First-principles data

PBE+U run on BiMnO2F2 in C2/c finished: volume of the unit cell = 346.6 Å³, number of formula units Z = 4
SOGGA run on CoN in F-43m finished: volume of the unit cell = 73.32 Å³, number of formula units Z = 4
vdW-DF3-opt1 run on Cs2Sr2AsBi in P4mm finished: conventional cell volume (Z = 1) = 260.4 Å³
PET-OMat-S (machine-learned potential) run on AuCdSi8 in Cmmm (remark: doubtful: it relaxed to a cell whose proportions differ from the given one's by over 8%) finished: cell volume = 368.0 Å³, number of atoms in the cell = 20